NpH2Cl8 (C2/m) by r2SCAN+rVV10 => b-axis electron effective mass 12 m₀, m_e* at 2° from a 18 m₀
SrCoIrAs2 (I-4m2) by DFT (r2SCAN) => rigidity modulus 32.0 GPa, Young's modulus (Y) 84.4 GPa, Poisson's ratio ν 0.32, volumetric mass density 8.32 g/cm³, bulk modulus B 75.9 GPa, Ranganathan–Ostoja-Starzewski anisotropy index 0.66
Tl2Ra2Cu2HgO8 (I4mm) by r2SCAN+U (remark: One compound that might be among its lowest competing phases, Ra8Cu4Hg4O17 (structure by analogy, space group C2/m, with 33 atoms in its primitive cell), went uncalculated, so the energy above the hull may be too low) => E_hull 42 meV per atom
CaCd2Sb2 (P-3m1) by r2SCAN+rVV10 => hole effective mass in the ab plane 0.25 m₀, hole effective mass along [001] 0.47 m₀
Gd3NbO7 (C2221) by DFT (r2SCAN) => rms vibrational amplitude of gadolinium along a single axis at T = 298 K 0.072 angstrom, rms vibrational amplitude of niobium along a single axis at T = 298 K 0.064 angstrom, rms vibrational amplitude of oxygen along a single axis at T = 298 K 0.093 angstrom
Ga5PSb4 (R3m) by DFT (r2SCAN) => lowest Γ-point phonon frequency excluding acoustic modes (imaginary reported as negative) 36.53 cm-1
amorphous Ge35S31Sb21Te13 by r2SCAN+rVV10 (remark: a learned potential made the glass; this method failed its lab check; its conductivities tend to be low) => k_AF (T = 100 K) 0.159 W m-1 K-1, k_AF (T = 150 K) 0.169 W m-1 K-1, k_AF (T = 200 K) 0.174 W m-1 K-1, k_AF (T = 250 K) 0.176 W m-1 K-1, k_AF (T = 400 K) 0.179 W m-1 K-1, k_AF (T = 500 K) 0.179 W m-1 K-1
ordered LaGe0.5Si1.5 (Imm2) by DFT (r2SCAN) => rigidity modulus 33 GPa, Young's modulus (Y) 86 GPa